- CoSn$_2$F$_{11}$ (space group No. 72): r2SCAN+U F 2p electron count per atom (filled states) 5.6, barycentre of the filled part of the F 2p band referenced to the valence band edge E$_v$ -2.03 eV
- Ba$_4$MnGa$_2$S$_6$F$_4$ (space group No. 64): DFT (r2SCAN) Ba 5p electron count per atom (filled states) 6.0, barycentre of the filled part of the Ba 5p band referenced to the valence band edge E$_v$ -11.93 eV, Mn 3d electron count per atom (filled states) 5.3, barycentre of the filled part of the Mn 3d band referenced to the valence band edge E$_v$ -2.50 eV, Ga 4s electron count per atom (filled states) 0.9, barycentre of the filled part of the Ga 4s band referenced to the valence band edge E$_v$ -8.00 eV
- Y$_6$Zn$_5$Al (space group No. 65): DFT (r2SCAN) Y 4d electron count per atom (filled states) 2.4, yttrium 4d band centre (filled states only, Fermi level at zero) -1.75 eV, Zn 3d electron count per atom (filled states) 9.9, zinc 3d band centre (filled states only, Fermi level at zero) -7.19 eV, Al 3p electron count per atom (filled states) 2.7, aluminum 3p band centre (filled states only, Fermi level at zero) -1.80 eV
- SrYRh2In4 (space group Amm2): DFT (r2SCAN) In 5p electron count per atom (filled states) 2.2, indium 5p band centre (filled states only, Fermi level at zero) -2.70 eV
- ScCoPtSn (space group No. 216): DFT (r2SCAN) Sc 3d electron count per atom (filled states) 2.0, scandium 3d band centre (filled states only, Fermi level at zero) -2.78 eV, Co 3d electron count per atom (filled states) 7.8, cobalt 3d band centre (filled states only, Fermi level at zero) -2.52 eV, Pt 5d electron count per atom (filled states) 9.0, platinum 5d band centre (filled states only, Fermi level at zero) -4.21 eV
- Fr$_4$PoS (space group No. 123): r2SCAN+rVV10 Po 6p electron count per atom (filled states) 5.3, barycentre of the filled part of the Po 6p band referenced to the valence band edge E$_v$ -0.35 eV, S 3p electron count per atom (filled states) 5.4, barycentre of the filled part of the S 3p band referenced to the valence band edge E$_v$ -0.40 eV
- Na$_3$Np$_3$PuS$_8$ (space group No. 166): DFT (r2SCAN) S 3p electron count per atom (filled states) 4.7, sulfur 3p band centre (filled states only, Fermi level at zero) -3.09 eV
- Tm$_5$Pd$_2$In$_4$ (space group No. 55): DFT (r2SCAN) In 5p electron count per atom (filled states) 2.3, indium 5p band centre (filled states only, Fermi level at zero) -2.37 eV
- C$_{13}$H$_6$F$_4$I$_2$N$_2$S (space group No. 2): r2SCAN+rVV10 S 3p electron count per atom (filled states) 4.4, barycentre of the filled part of the S 3p band referenced to the valence band edge E$_v$ -1.89 eV, I 5p electron count per atom (filled states) 4.9, barycentre of the filled part of the I 5p band referenced to the valence band edge E$_v$ -2.16 eV, F 2p electron count per atom (filled states) 5.2, barycentre of the filled part of the F 2p band referenced to the valence band edge E$_v$ -6.98 eV
- La2HfN2Te2 (space group I4/mmm): DFT (r2SCAN) N 2p electron count per atom (filled states) 4.1, barycentre of the filled part of the N 2p band referenced to the valence band edge E$_v$ -2.71 eV, Te 5s electron count per atom (filled states) 1.7, barycentre of the filled part of the Te 5s band referenced to the valence band edge E$_v$ -10.65 eV, Te 5p electron count per atom (filled states) 4.5, barycentre of the filled part of the Te 5p band referenced to the valence band edge E$_v$ -2.21 eV
- Ca8Ag2Al (space group C2/m): DFT (r2SCAN) Ag 4d electron count per atom (filled states) 9.9, silver 4d band centre (filled states only, Fermi level at zero) -5.18 eV, Al 3p electron count per atom (filled states) 3.7, aluminum 3p band centre (filled states only, Fermi level at zero) -1.12 eV
- Na$_2$AcOsO$_6$ (space group No. 14): DFT (r2SCAN) Ac 6d electron count per atom (filled states) 1.1, actinium 6d band centre (filled states only, Fermi level at zero) -3.96 eV, Ac 5f electron count per atom (filled states) 0.5, actinium 5f band centre (filled states only, Fermi level at zero) -3.34 eV, Os 5d electron count per atom (filled states) 4.8, osmium 5d band centre (filled states only, Fermi level at zero) -6.34 eV